We ran HSE on La on Zr's site next to Mg on Zr's site in monoclinic ZrO2 (space group P21/c) (remark: the host may rearrange around La_Zr–Mg_Zr(+1); a lower state of La_Zr–Mg_Zr(+1) may be missing; the host may rearrange around La_Zr–Mg_Zr(0)) and found that its trap level E<sub>t</sub> − E<sub>v</sub> (+/0) is 0.69 eV and its donor ionization energy (+/0) is 4.52 eV.
We ran HSE on Si on Ge's site next to a vacancy of Ge in rutile GeO2 (space group P42/mnm) (remark: the host may rearrange around Si_Ge–v_Ge(0); Si_Ge–v_Ge can rearrange into a lower defect) and found that its trap level E<sub>t</sub> − E<sub>v</sub> (0/2-) is 1.61 eV and its trap depth E<sub>c</sub> − E<sub>t</sub> (0/2-) is 2.13 eV.
We ran r2SCAN with HSE06 band edges on the sulfur self-interstitial in 8H-zinc sulfide (space group No. 186) (remark: further charges may be stable) and found that its trap level E<sub>t</sub> − E<sub>v</sub> (+/0) is 0.68 eV, its donor ionization energy (+/0) is 2.71 eV, its trap level E<sub>t</sub> − E<sub>v</sub> (0/2-) is 3.08 eV and its trap depth E<sub>c</sub> − E<sub>t</sub> (0/2-) is 0.30 eV.
When Ba on Cd's site in Ba3CdTa2O9 (space group P-3m1) is calculated with r2SCAN with HSE06 band edges, the trap level E<sub>t</sub> − E<sub>v</sub> (2+/0) is 1.28 eV and the trap depth E<sub>c</sub> − E<sub>t</sub> (2+/0) is 3.81 eV.
When a hydrogen interstitial in K<sub>2</sub>CdSe<sub>2</sub>O<sub>6</sub> (space group No. 166) is calculated with HSE, the trap level E<sub>t</sub> − E<sub>v</sub> (+/-) is 3.46 eV and the trap depth E<sub>c</sub> − E<sub>t</sub> (+/-) is 2.01 eV.
We ran r2SCAN+rVV10 with HSE06 band edges on a hydrogen interstitial in beta-gallium selenide and found that its trap level E<sub>t</sub> − E<sub>v</sub> (+/-) is 0.78 eV and its trap depth E<sub>c</sub> − E<sub>t</sub> (+/-) is 1.10 eV.
When an oxygen monovacancy in ordered PbZr<sub>0.5</sub>Ti<sub>0.5</sub>O<sub>3</sub> (space group No. 99) (4d position, fractional coordinates 0.26, 0.26, 0.35) is calculated with r2SCAN with HSE06 band edges (remark: further charges may be stable), the trap level E<sub>t</sub> − E<sub>v</sub> (2+/+) is 2.92 eV and the trap depth E<sub>c</sub> − E<sub>t</sub> (2+/+) is 0.55 eV.
We ran r2SCAN with HSE06 band edges on indium on the magnesium site in InMgYS<sub>4</sub> (space group No. 74) (remark: further charges may be stable) and found that its trap level E<sub>t</sub> − E<sub>v</sub> (+/0) is 1.70 eV and its donor ionization energy (+/0) is 0.02 eV.
We ran DD-RSH-CAM on the nitrogen self-interstitial in WYN<sub>3</sub> (space group No. 11) (remark: further charges may be stable) and found that its trap level E<sub>t</sub> − E<sub>v</sub> (3+/+) is 1.30 eV, its trap depth E<sub>c</sub> − E<sub>t</sub> (3+/+) is 1.46 eV, its trap level E<sub>t</sub> − E<sub>v</sub> (+/0) is 1.54 eV, its donor ionization energy (+/0) is 1.22 eV, its acceptor ionization energy (0/-) is 1.65 eV and its trap depth E<sub>c</sub> − E<sub>t</sub> (0/-) is 1.11 eV.
When substitutional iron on the niobium site in MoNb<sub>2</sub>O<sub>8</sub> (space group No. 1) (site 1a: 0.37 0.13 0.26) is calculated with r2SCAN with HSE06 band edges, the trap level E<sub>t</sub> − E<sub>v</sub> (+/0) is 0.68 eV, the donor ionization energy (+/0) is 2.61 eV, the acceptor ionization energy (0/-) is 1.32 eV, the trap depth E<sub>c</sub> − E<sub>t</sub> (0/-) is 1.97 eV, the trap level E<sub>t</sub> − E<sub>v</sub> (-/2-) is 1.98 eV and the trap depth E<sub>c</sub> − E<sub>t</sub> (-/2-) is 1.31 eV.
When sulfur on the selenium site in ordered MgTe<sub>0.25</sub>Se<sub>0.5</sub>S<sub>0.25</sub> (space group No. 115) is calculated with r2SCAN+rVV10 with HSE06 band edges, the trap level E<sub>t</sub> − E<sub>v</sub> (+/0) is 0.05 eV and the donor ionization energy (+/0) is 2.81 eV.
We ran r2SCAN with HSE06 band edges on Zr on Cu's site in Cu4Zr7S16 (space group R3m) (site 3a at 0 0 0.29) (remark: further charges may be stable; Its formation energy is below zero at every Fermi level, so either the crystal takes up this defect in bulk, or a competing phase that would limit it isn't listed) and found that its trap level E<sub>t</sub> − E<sub>v</sub> (3+/2+) is 1.02 eV, its trap depth E<sub>c</sub> − E<sub>t</sub> (3+/2+) is 0.07 eV, its trap level E<sub>t</sub> − E<sub>v</sub> (2+/+) is 1.06 eV, its trap depth E<sub>c</sub> − E<sub>t</sub> (2+/+) is 0.03 eV, its trap level E<sub>t</sub> − E<sub>v</sub> (+/0) is 1.08 eV and its donor ionization energy (+/0) is 0.01 eV.
We ran DD-RSH-CAM on interstitial Au in Sm3Au3Bi4 (space group I-43d) (remark: 4f levels left out) and found that its trap level E<sub>t</sub> − E<sub>v</sub> (+/0) is 0.60 eV and its donor ionization energy (+/0) is 0.00 eV.
We ran r2SCAN with HSE06 band edges on substitutional nitrogen on the oxygen site in AgK<sub>2</sub>Sb<sub>3</sub>O<sub>9</sub> (space group No. 201) (24h position, fractional coordinates 0.04, 0.09, 0.75) and found that its trap level E<sub>t</sub> − E<sub>v</sub> (+/0) is 0.69 eV, its donor ionization energy (+/0) is 2.23 eV, its acceptor ionization energy (0/-) is 1.95 eV and its trap depth E<sub>c</sub> − E<sub>t</sub> (0/-) is 0.97 eV.
We ran DD-RSH-CAM on gallium on the lanthanum site in orthorhombic perovskite lanthanum gallate and found that its trap level E<sub>t</sub> − E<sub>v</sub> (2+/0) is 1.54 eV, its trap depth E<sub>c</sub> − E<sub>t</sub> (2+/0) is 4.93 eV, its trap level E<sub>t</sub> − E<sub>v</sub> (0/2-) is 4.36 eV and its trap depth E<sub>c</sub> − E<sub>t</sub> (0/2-) is 2.12 eV.
We ran DD-RSH-CAM on substitutional chromium on the zirconium site in ordered Hf<sub>0.5</sub>Zr<sub>0.5</sub>O<sub>2</sub> (space group No. 65) and found that its trap level E<sub>t</sub> − E<sub>v</sub> (-/2-) is 4.96 eV and its trap depth E<sub>c</sub> − E<sub>t</sub> (-/2-) is 1.48 eV.
When an oxygen monovacancy in clinopyroxene magnesium metagermanate (space group No. 15) (8f (0.12, 0.26, 0.12)) is calculated with DD-RSH-CAM (remark: further charges may be stable), the trap level E<sub>t</sub> − E<sub>v</sub> (2+/0) is 3.37 eV and the trap depth E<sub>c</sub> − E<sub>t</sub> (2+/0) is 3.26 eV.
When a nitrogen monovacancy in c-boron nitride is calculated with PBE0 (remark: v_N(-3) can rearrange into a lower defect; v_N(-3) has rearranged away from the named sites; v_N can rearrange into a lower defect; at or just beyond a band edge in HSE06), the trap level E<sub>t</sub> − E<sub>v</sub> (-/3-) is 6.30 eV and the trap depth E<sub>c</sub> − E<sub>t</sub> (-/3-) is 0.26 eV.
When substitutional beryllium on the aluminum site in wurtzite aluminum nitride (space group No. 186) is calculated with PBE0, the acceptor ionization energy (0/-) is 1.39 eV.
We ran r2SCAN with HSE06 band edges on substitutional carbon on the arsenic site in BeAs<sub>2</sub> (space group No. 15) (8f (0.17, 0.06, 0.93)) and found that its acceptor ionization energy (0/-) is 0.03 eV and its trap depth E<sub>c</sub> − E<sub>t</sub> (0/-) is 0.98 eV.
We ran HSE on substitutional lanthanum on the hafnium site in hafnium oxide (space group No. 29) and found that its trap level E<sub>t</sub> − E<sub>v</sub> (+/0) is 0.41 eV, its donor ionization energy (+/0) is 5.67 eV, its acceptor ionization energy (0/-) is 0.72 eV and its trap depth E<sub>c</sub> − E<sub>t</sub> (0/-) is 5.36 eV.
We ran HSE on substitutional chlorine on the oxygen site in Sr<sub>4</sub>O<sub>4</sub>Se<sub>3</sub> (space group No. 6) (on the 1b lattice site at 0.67, 0.5, 0.33) and found that its trap level E<sub>t</sub> − E<sub>v</sub> (+/-) is 2.29 eV and its trap depth E<sub>c</sub> − E<sub>t</sub> (+/-) is 1.06 eV.
We ran r2SCAN with HSE06 band edges on substitutional aluminum on the silicon site in β-silicon nitride and found that its acceptor ionization energy (0/-) is 0.86 eV and its trap depth E<sub>c</sub> − E<sub>t</sub> (0/-) is 4.90 eV.
When substitutional phosphorus on the silicon site in BeCu<sub>2</sub>SiS<sub>4</sub> (space group No. 121) is calculated with HSE, the trap level E<sub>t</sub> − E<sub>v</sub> (2-/3-) is 2.67 eV and the trap depth E<sub>c</sub> − E<sub>t</sub> (2-/3-) is 0.05 eV.